First-principles data

Crystal, Space group, Method, Hole mass (at 7° from [1−11]) [m_e], Hole mass (at 23° from [11−1]) [m_e], Hole mass (at 17° from [011]) [m_e]
C19H15BrN2O, P-1, r²SCAN+rVV10, 2.6, 8.3, 17